Computed values

Calculations on Ta₂W₃Ru₂ (space group R-3m, rhombohedral) with PET-MAD-S 1.6 (machine-learned potential) (remark: without LO-TO splitting) yield a highest phonon wavenumber at q = 0 (without LO–TO splitting) of 202 cm-1.

Calculations on Mg5GaSn4 (space group P4/mmm) with DFT (r2SCAN) yield a ratio of absorption cross-section to particle volume for a small sphere suspended in water at wavelengths of 400 to 700 nm of 10 μm²/μm³ and a ratio of absorption cross-section to particle volume for a small sphere suspended in water at wavelengths of 700 to 1350 nm of 2.3 μm²/μm³.

With r2SCAN+rVV10, we obtain for BaCuCmTe₃ (space group Cmcm, orthorhombic) a magnitude of the Cu quadrupole coupling constant of 4.31 MHz and a highest ν_NQR(Cu) of 2.28 MHz.

With DFT (r2SCAN), we obtain for Sc₁₇Ti₄Ta₄C₂₁ (space group P-1, triclinic) a shear modulus G of 120 GPa and an elastic modulus of 287 GPa.

Calculations on LiMgGa3SiTe2Se6 (space group P1) with r2SCAN+rVV10 yield a crystal density of 4.54 g/cc, a formation energy with respect to competing phases of 33 meV atom⁻¹ and a cohesive energy of 3.52 eV/atom.

With r2SCAN+rVV10, we obtain for Pm-3m NiAl(110) on an I4/mmm Sr₂TiO₄(001) substrate a closest atomic contact across the interface of 1.86 Å and an interfacial dipole shift of 3.35 eV.

With r2SCAN+U, we obtain for CoFeV₄O₁₂ (space group P1, triclinic) a second-order elastic constant C11 of 116 GPa, a second-order elastic constant C12 of 46.2 GPa, a second-order elastic constant C13 of 43.8 GPa, a second-order elastic constant C22 of 101 GPa, a second-order elastic constant C23 of 41.5 GPa and a second-order elastic constant C33 of 95.5 GPa.

With hybrid DFT (HSE06), we obtain for Pt replacing vanadium in A15 V₃Ir (1 in 24) a substitutional energy of 0.48 eV.

Calculations on cesium hexachloroniobate(V) (CsNbCl₆) (space group C2/c, monoclinic) with r2SCAN+rVV10 yield an incompressibility of 15 GPa.

Calculations on Sc₆AlN₇ (space group Immm, orthorhombic) (+1.6% biaxial strain in the (001) plane, other dimensions held) with hybrid DFT (HSE06) yield a lowest optical-branch frequency at the BZ center (negative for an imaginary mode) of -157.2 cm-1.

With HSE06 + spin-orbit coupling, we obtain for n-type conduction in silver bismuth tungstate (AgBiW₂O₈) (space group C2/m, monoclinic) a maximum power factor per unit relaxation time (PF/τ) at 300 K of 6.3 ×10¹⁰ W/(m K² s), a maximum power factor per unit relaxation time (PF/τ) at 600 K of 15 ×10¹⁰ W/(m K² s) and a maximum power factor per unit relaxation time (PF/τ) at 900 K of 20 ×10¹⁰ W/(m K² s).

With DFT (r2SCAN), we obtain for PdAgGa₃ (space group C2/m, monoclinic) a palladium 4d density of states at the Fermi energy per eV per palladium atom of 0.18, a silver 4d density of states at the Fermi energy per eV per silver atom of 0.056, a gallium 4s density of states at the Fermi energy per eV per gallium atom of 0.11 and a gallium 4p density of states at the Fermi energy per eV per gallium atom of 0.24.

Calculations on free holes in Ba₂SrF₆ (space group Immm, orthorhombic) with HSE06 + spin-orbit coupling (remark: The holes are so heavy that they may hop rather than move in bands, which the calculation assumes) yield a thermopower at 600 K for a doping level of 1e+18 cm⁻³ of 873 μV/K, a thermopower at 600 K for a doping level of 1e+19 cm⁻³ of 675 μV/K, a thermopower at 600 K for a doping level of 1e+20 cm⁻³ of 477 μV/K and a thermopower at 600 K for a doping level of 1e+21 cm⁻³ of 278 μV/K.

Calculations on KOsBr₆ (space group C2/c, monoclinic) with r2SCAN+rVV10 yield a conduction-band effective mass at 6° from [101] of 1.3 m0 and a conduction-band effective mass at 12° from [10−1] of 3.0 m0.

Calculations on Ni2(m-dobdc) (C₈H₂Ni₂O₆) with r2SCAN+rVV10 shifted to the HSE06 gap yield a RI (long-wavelength limit) of 1.46, a clamped-ion dielectric permittivity ε(∞) of 2.12, a refractive index at a wavelength of 589 nm of 1.49, a zero-frequency electronic birefringence Δn(0) of 0.026, a birefringence (λ = 589 nm) of 0.024 and a V_d of 18.

Calculations on AuGeSiP3 (space group Cm) with DFT (r2SCAN) yield a germanium electric field gradient (V_zz) of -4.19 ×10²¹ V/m², a η_Q(Ge) of 0.13, a magnitude of the Ge quadrupole coupling constant of 19.9 MHz, a highest ν_NQR(Ge) of 3.31 MHz and a silicon electric field gradient (V_zz) of -1.95 ×10²¹ V/m².